When bismuth ferrite (11-20)/SiGe(110) is calculated with r2SCAN+rVV10, the work of separation is 2.63 J/m^2, the shortest interatomic distance across the interface is 1.66 Å and the interface dipole barrier is -0.538 eV.
We ran AM05 on Sc2CH2 [P-3m1] ((0001) biaxial strain, ε = +1%) (remark: without LO-TO splitting) and found that its ω_max(Γ) is 1133 cm⁻¹.
When CH4LiN3 [P21/c] is calculated with HSE06, the computed direct band gap is 5.94 eV and the computed energy gap including spin-orbit interaction is 5.82 eV.
When an Al substitutional on Ge (Al_Ge) in SrLi2GeS4 [I-42m] is calculated with r2SCAN with HSE06 band edges, the number of unpaired electrons (q = +1) is 0.00, the number of unpaired electrons (q = 0) is 1 and the number of unpaired electrons (q = -1) is 0.00.